Computed values

When YAuAl4 in Cmcm is calculated with r²SCAN, the electric field gradient V$_{zz}$ at Y is 4.58 ×10²¹ V/m² and the asymmetry parameter of the electric field gradient at Y is 0.20. We ran r²SCAN on CaMoO4 in I41/amd (at 300 K) and found that its lattice thermal conductivity along the a axis within a single 100 nm grain is 2.5 W/(m·K), its b-axis lattice thermal conductivity of a single 100 nm grain is 2.5 W/(m·K) and its single-grain lattice thermal conductivity κ$_l$ (c axis, 100 nm grain) is 1.9 W/(m·K). We ran r²SCAN on Fe$_8$Co$_3$Pt in I4/mmm, No. 139 and found that its E$_{form}$ is -0.17 eV atom⁻¹. We ran r²SCAN on NiAuSn in F-43m, No. 216 and found that its ratio of absorption cross-section to particle volume for a small sphere suspended in water at wavelengths of 400 to 700 nm is 18 μm²/μm³ and its ratio of absorption cross-section to particle volume for a small sphere suspended in water at wavelengths of 700 to 1350 nm is 4.9 μm²/μm³.